First-principles data

formula & symmetry & method & remark & result \\
\hline
AuGa2 & Fm-3m & PBEsol & - & unit-cell volume (Z = 4) 225.3 Å³ \\
Rb2SiF2Cl4 & #12 & r2SCAN & - & unit-cell volume (Z = 2) 450.5 Å³ \\
Ag2CuAl & #156 & PBEsol & - & unit-cell volume 60.14 Å³; number of atoms in the cell 4; volume per atom 15.03 Å³ \\
Ru15B24P & #156 & r2SCAN & - & unit-cell volume 376.0 Å³; number of atoms in the cell 40 \\
BaSrHfTiO6 & #47 & WC & - & unit-cell volume 131.5 Å³; number of formula units Z 1; volume per atom 13.15 Å³ \\
MgAs2 & C2/m & r2SCAN & - & unit-cell volume (Z = 4) 250.1 Å³ \\
KNaMgTe2 & #119 & PBEsol & - & unit-cell volume (10 atoms) 330.0 Å³ \\
NbRhCo2Ni2 & Imm2 & LDA & doubtful & unit-cell volume 137.9 Å³; number of atoms in the cell 12 \\
Zn4TeSSe2 & P3m1 & LDA & - & unit-cell volume 526.4 Å³; number of formula units Z 3 \\
Ga6P4SbAs & #6 & PBEsol & - & unit-cell volume (12 atoms) 261.1 Å³; volume per atom 21.76 Å³ \\
Hg2Be2S3Se & #156 & AM05 & - & unit-cell volume 162.6 Å³; number of formula units Z 1 \\
CsLiSnF6 & #149 & PBEsol & - & unit-cell volume 164.7 Å³; number of atoms in the cell 9; volume per atom 18.30 Å³ \\